Sn₈MgSr₇F₄₈ in Fm3̄m by r²SCAN0 → unit-cell volume 5102 Å³, number of atoms in the cell 256, volume per atom 19.93 Å³